In4GaPb5 [P4/m], spin-orbit: if heavy / Eliashberg theory (on r²SCAN's linear response, with PBEsol's spin-orbit correction) / superconducting transition temperature from isotropic Eliashberg theory 7.0 K / r2SCAN superconducting critical temperature from the anisotropic Eliashberg equations with any spin–orbit coupling (SOC) correction applied 7.0 K / dimensionless e-ph coupling constant 2.68 / logarithmic average phonon frequency ω_log in r2SCAN, including any spin-orbit correction 2.8 meV / γ (r2SCAN, with SOC correction if any) 40.32 mJ/(mol K²) / intrinsic London penetration depth from r²SCAN, with any correction for spin-orbit coupling 61 nm